Computed values

Q: What does r2SCAN give for CaCuZn2 [Cmcm]?
A: The EFG tensor eigenvalue V_zz for Ca is 1.88 ×10²¹ V/m², the EFG asymmetry parameter η at the Ca site is 0.56, the Ca quadrupolar coupling magnitude is 1.85 MHz, the frequency of the uppermost Ca NQR line is 0.384 MHz, the EFG tensor eigenvalue V_zz for Cu is 4.26 ×10²¹ V/m² and the EFG asymmetry parameter η at the Cu site is 0.35.

Q: What does r2SCAN give for Na2YbMoO4(PO4) [Ibca]?
A: The rate of change of the band gap with pressure is 14.7 meV/GPa, the computed volume deformation potential of the band gap a_V is -0.95 eV, the computed logarithmic volume derivative of the minimum direct bandgap is -0.90 eV, the d ln M/d ln V is 0.02 and the modulus of hydrostatic compression is 64.7 GPa.

Q: What does vdW-DF-C09 give for Pt5Au [P4/mmm]?
A: The E_form is 0.03 eV/atom.

Q: What does r2SCAN+rVV10 give for Cs3AgMg2Cl8 [P-3m1]?
A: The m_e* (DOS) is 0.49 m0, the effective density of states at the conduction band edge at 300 K is 8.5e+18 cm^-3, the energy difference between the first and second conduction bands is 1.62 eV, the hole mass is 9.0 m0, the valence band DOS mass is 21 m0 and the N_v at 300 K is 2.4e+21 cm^-3.

Q: What does MACE-MPA-0 (machine-learned potential) give for LiSb3O4Br2 [Amm2] ((100) plane strained biaxially by +1%)?
A: The E_strained − E_unstrained is 1.124 meV atom⁻¹ and the average in-plane normal stress (+ tensile, − compressive) is 0.948 GPa.

Task: estimate the r2SCAN+rVV10 with HSE06 band edges result for the Sr2Si (001)/trigonal GeO2 (10-10) interface.
Answer: valence band offset ΔE_v (positive if lower in GeO2) 3.99 eV and conduction band offset ΔE_c (positive if lower in GeO2) -0.65 eV

Q: What does r2SCAN give for Sc4GeSiC2 [P-6m2]?
A: The hyperbolic bandwidth is 0.69 eV and the interband ε_2 averaged over 800–2500 nm is 6.9.

Q: What does HSE06 + SOC give for p-type transport in KZn4Sb3O12 [R3] (remark: The holes are so heavy that they may hop rather than move in bands, which the calculation assumes)?
A: The peak τ-scaled power factor σS²/τ at 300 K is 13 ×10¹⁰ W/(m K² s), the peak τ-scaled power factor σS²/τ at 600 K is 15 ×10¹⁰ W/(m K² s) and the peak τ-scaled power factor σS²/τ at 900 K is 15 ×10¹⁰ W/(m K² s).

Task: estimate the r2SCAN+U result for LaVO3 [P2_1/c].
Answer: Δa/a_0 in percent at a ΔV/V_0 of 1% 0.22, per cent change in b-axis length for a unit-cell volume change of 1 per cent 0.42 and relative change in cell parameter c (%) for a relative volume change of 1% 0.30

Q: What does r2SCAN give for Zr2SnSiTe2 [P-4m2]?
A: The EFG tensor eigenvalue V_zz for Si is -4.53 ×10²¹ V/m², the EFG asymmetry parameter η at the Si site is 0.00, the EFG tensor eigenvalue V_zz for Te is -2.27 ×10²¹ V/m² and the EFG asymmetry parameter η at the Te site is 0.07.

Task: estimate the PBEsol+DMFT at 600 K with a fixed double counting result for Ti4CrCuGe5 [I222].
Answer: minimum of the magnetic-ion character at the VBM and at the CBM (DMFT, 0 if gapless or if the gap is set by a wide band) 0.00 %

Task: estimate the OFR2 result for SrCaCdGa [F-43m].
Answer: computed band gap E_g 0.00 eV

Q: What does r2SCAN give for NbCoGa5 [P4/mmm]?
A: The interband contribution to ε_2 at 0.5 eV is 47, the interband contribution to ε_2 at 0.75 eV is 27, the interband contribution to ε_2 at 1 eV is 17, the interband contribution to ε_2 at 1.25 eV is 19, the interband contribution to ε_2 at 1.5 eV is 18 and the interband contribution to ε_2 at 2 eV is 18.

Task: estimate the r2SCAN with HSE06 band edges result for a B vacancy (VB) in wurtzite BP (remark: further charges may be stable).
Answer: number of unpaired spins in charge state 0 1, number of unpaired spins in charge state -1 0.00 and number of unpaired spins in charge state -2 1

Q: What does r2SCAN give for TiCoB [Pnma]?
A: The density of states at the Fermi energy is 0.54 per eV per atom.

Task: estimate the r2SCAN result for Sc6CoZn3 [P2_1/m].
Answer: average Bader volume of Sc 13.3 Å³, average Bader volume of Co 28.6 Å³ and average Bader volume of Zn 27.3 Å³

Q: What does vdW-DF3-opt2 give for beta-GaS?
A: The mass per unit volume is 3.88 g/cm³ and the energy above the convex hull of competing phases is -91 meV atom⁻¹.
When GaS (P63/mmc) is measured, the density is 3.86 g/cm³ (298 K).

Task: estimate the LDA result for Sc2SbSe [R-3m].
Answer: θ_D from the mean sound velocity 352.0 K

Q: What does HSE06 give for the Bi–P complex (BiGe–PGe) in alpha-Ge?
A: The binding energy E_b (> 0 is attractive) for Fermi level at the valence band maximum is -0.35 eV, the binding energy E_b (> 0 is attractive) for Fermi level in the middle of the gap is -0.15 eV, the binding energy E_b (> 0 is attractive) for Fermi level at the conduction band minimum is 0.60 eV and the binding energy E_b (> 0 is attractive) for neutral defects is 0.60 eV.

Q: What does r2SCAN+U give for CrZrSnO6 [P4_2nm]?
A: The bulk modulus K is 221 GPa.

Q: What does r2SCAN give for Rb6H4IBr [C2/m] (on the lattice of Cs6H4IBr)?
A: The minimum optical phonon frequency ω_min at the Γ point (imaginary modes negative) is 24.89 cm^-1, the average electronic part of the relative permittivity is 2.484 and the long-wavelength refractive index n_∞ averaged over polarisation directions is 1.576.

Q: What does r2SCAN give for Sc3ZrN4 [P6_3/mmc]?
A: The total magnetic moment per atom is 0.00 μB/atom.

Q: What does revPBE+D3 give for LiCuVO4 [Imma]?
A: The E_form is -1.71 eV/atom.

Task: estimate the r2SCAN result for Zn3HgS3Se [Amm2].
Answer: atomic volume 21.8 A^3/atom